DFT results

According to r2SCAN meta-GGA, Zn2GeS4 (space group I-42m) has a density of 3.70 g/cm3, an energy relative to competing phases of 7 meV per atom and a cohesive energy (E_coh) of 3.39 eV/atom.
According to GGA-PBEsol, LaVGe3 (space group P63/mmc) has a density of 7.23 g/cm3, an energy relative to competing phases of -41 meV per atom and a D(E_F) of 0.43 per eV per atom.